First-principles data

| crystal | space group | case | theory | remark | result |
|---|---|---|---|---|---|
| tetragonal intermetallic Sc6MgIn | P4/mmm | - | r2SCAN | - | average QTAIM atomic volume of Sc 20.7 Å3; average QTAIM atomic volume of Mg 25.4 Å3; average QTAIM atomic volume of In 40.9 Å3 |
| monoclinic TiSn2Se4Te2 | C2/m | - | rVV10 | doubtful: it relaxed to a cell whose proportions differ from the given one's by over 8% | lowest zone-centre optic mode frequency (negative when imaginary) -94.99 1/cm |
| NdZnPO | R-3m | - | r2SCAN+SOC | - | undoped Seebeck coefficient at 900 K in the density-of-states scattering model 528 μV/K |
| rutile TiO2 | - | Ti vacancy paired with a H interstitial defect | r2SCAN | sensitive to the host's soft mode; the host may rearrange around v_Ti–H_i(+1) | (+1/−3) transition level above the valence band 0.26 eV |